Calculated properties

crystal & symmetry & system & theory & remark & result \\
\hline
Ni$_6$ZnPb & P-6m2, no. 187 & - & v2-sregTM & - & magnetic moment 0.18 μB/atom \\
VFeP & Pnma, no. 62 & - & r2SCAN meta-GGA & - & bulk modulus 226 GPa \\
Sc3CoNi & Pmmn & - & r2SCAN meta-GGA & - & bulk modulus 91 GPa \\
C$_6$H$_4$BClF$_3$NO$_2$ & C2/c, no. 15 & - & r2SCAN+rVV10 & - & mean Bader effective charge Q$_B$ of C 0.44 e; mean Bader effective charge Q$_B$ of H 0.38 e; mean Bader effective charge Q$_B$ of B 2.31 e; mean Bader effective charge Q$_B$ of O -1.45 e; mean Bader effective charge Q$_B$ of N -1.31 e; mean Bader effective charge Q$_B$ of Cl -0.22 e \\
Sr$_2$YVO$_6$ & C2/m, no. 12 & - & r2SCAN meta-GGA & - & bulk modulus 154 GPa \\
Y4SiSe3 & Pm-3m & - & r2SCAN meta-GGA & - & electronic density of states at the Fermi level N(E$_F$) 0.32 per eV per atom \\
Hf$_3$NiPd$_3$As$_4$ & Pm, no. 6 & T/K = 300 & r2SCAN meta-GGA & metallic, and in good metals electrons carry most of the heat; the lattice part leaves out scattering by electrons, so may be too high & lattice thermal conductivity along the a axis within a single 100 nm grain 1.4 W/mK; single-grain lattice thermal conductivity κ$_l$ (b axis, 100 nm grain) 2.3 W/mK; κ$_L$ ∥ c (within one 100 nm grain) 1.9 W/mK \\
Ti$_3$Cu$_3$C & Fd-3m, no. 227 & - & r2SCAN meta-GGA & - & stiffness matrix element C$_{11}$ 296 GPa; stiffness matrix element C$_{12}$ 111 GPa; stiffness matrix element C$_{44}$ 77.8 GPa \\